Simulation summary

r2SCAN meta-GGA predicts that C$_{6}$N$_{6}$PtZn in Fm$\bar{3}$m, cubic has a unit cell volume (56 atoms) of 1180 Å³.
r2SCAN meta-GGA predicts that Sn$_{4}$Ti$_{6}$Zr in R$\bar{3}$m, rhombohedral has a unit cell volume (hexagonal axes) of 636.1 Å³ and a number of atoms in the cell of 33.
r2SCAN meta-GGA gives Ag$_{3}$Pd in Pmmn, orthorhombic a conventional cell volume of 133.0 Å³ and a number of formula units Z of 2.
DFT (PBEsol) predicts that K5LiSb2 in R-3m has a volume of the unit cell (hexagonal axes) of 881.1 Å³, a number of atoms in the cell of 24 and a volume per atom of 36.71 Å³.
r2SCAN+U gives CoF$_{4}$Rb in P4/mmm, tetragonal a unit cell volume (12 atoms) of 188.2 Å³.
PET-MAD-S 1.6 (machine-learned potential) predicts that Ca2Ag2AlGa5 in Amm2 has a volume of the unit cell of 405.2 Å³ and a number of formula units Z of 2.
OFR2 gives MoSi2-type AlAu$_{2}$ a unit-cell volume (6 atoms) of 96.94 Å³ and a volume per atom of 16.16 Å³.
r2SCAN meta-GGA predicts that Co$_{9}$TaTi$_{2}$ in P$\bar{3}$m1, trigonal has a volume of the unit cell of 135.5 Å³ and a number of formula units Z of 1.